Computed values

compound; symmetry; functional; result
rutile magnesium fluoride; P4₂/mnm, No. 136; HSE06; "unit cell volume 65.80 Å³; number of formula units Z 2"
Ga2InN3; P-3m1; PBE; unit cell volume (6 atoms) 65.07 Å³
Zr₂VMo₃N₆; P312, No. 149; r2SCAN; "cell volume V 125.9 Å³; number of atoms in the cell 12; volume per atom 10.49 Å³"
CdCuS₂; P3m1, No. 156; PBE+D3(BJ); "conventional cell volume (Z = 2) 167.1 Å³; volume per atom 20.89 Å³"
BeS; P63/mmc; PET-OMAD-S+D3(BJ) (machine-learned potential); "unit-cell volume 46.73 Å³; number of atoms in the cell 4"
V₆CN₅; P3̄m1, No. 164; PET-OMat-S (machine-learned potential); "cell volume V 105.9 Å³; number of atoms in the cell 12; volume per atom 8.829 Å³"
Ac₄PdTl₁₂; Im3̄m, No. 229; r2SCAN; "unit cell volume (Z = 2) 1003 Å³; volume per atom 29.51 Å³"
NbCo₂Si₂; I4/mmm, No. 139; HISS; "unit cell volume 121.8 Å³; number of formula units Z 2"
NaBaLaTeO₆; F4̄3m, No. 216; r2SCAN+D4; "unit-cell volume 540.5 Å³; number of atoms in the cell 40"
Sc₃GeSe₂; Immm, No. 71; r2SCAN; unit cell volume (Z = 2) 247.9 Å³
Nb₃ReCo₂; P4/mmm, No. 123; r2SCAN; unit cell volume (6 atoms) 91.50 Å³
palladium (Pd); -; GFN1-xTB (tight binding); volume of the conventional unit cell (4 atoms) 63.32 Å³